{"formula": "CaZnSn", "sg": "Pnma", "xc": "DFT (PBEsol)", "unit-cell volume (Z = 4) [Å³]": 276.0}
{"formula": "Fr2ZnF5", "sg": "P4/mmm", "xc": "DFT (PBEsol)", "conventional cell volume (8 atoms) [Å³]": 177.7}
{"formula": "Pd3Ni3GeSi2", "sg": "P-6", "xc": "r2SCAN meta-GGA", "unit-cell volume [Å³]": 115.0, "number of formula units Z": 1}
{"formula": "AlSbSe3", "sg": "Cmc2_1", "xc": "rev-vdW-DF2", "conventional cell volume [Å³]": 553.0, "number of atoms in the cell": 20}
{"formula": "Fe2V2MoO11", "sg": "P3", "xc": "r2SCAN+U", "unit cell volume [Å³]": 301.3, "number of atoms in the cell": 16}
{"formula": "CoNi2Cu2Al5", "sg": "P4mm", "xc": "DFT (PBEsol)", "volume of the conventional unit cell [Å³]": 120.8, "number of formula units Z": 1, "volume per atom [Å³]": 12.08}
{"formula": "Ta3VO10", "sg": "Pm", "xc": "r2SCAN meta-GGA", "volume of the conventional unit cell (14 atoms) [Å³]": 187.1}
{"formula": "ordered Sn0.125Si0.875", "sg": "R3", "xc": "GFN1-xTB (tight binding)", "unit-cell volume (hexagonal axes) [Å³]": 492.8, "number of atoms in the cell": 24, "volume per atom [Å³]": 20.53}
{"formula": "BaSrAsI", "sg": "R3m", "xc": "DFT (PBEsol)", "volume of the unit cell (hexagonal axes, 12 atoms) [Å³]": 450.5}
{"formula": "In5PAs3Sb", "sg": "R3m", "xc": "PET-OMat-S+D3(BJ) (machine-learned potential)", "unit cell volume (hexagonal axes) [Å³]": 875.7, "number of atoms in the cell": 30}
{"formula": "Li2BaGeSTeSe2", "sg": "Cm", "xc": "DFT (PBEsol)", "cell volume V (Z = 2) [Å³]": 410.7, "volume per atom [Å³]": 25.67}
{"formula": "GaSeO", "sg": "P1", "xc": "MACE-MPA-0 (machine-learned potential)", "remark": "doubtful", "cell volume (Z = 2) [Å³]": 103.4}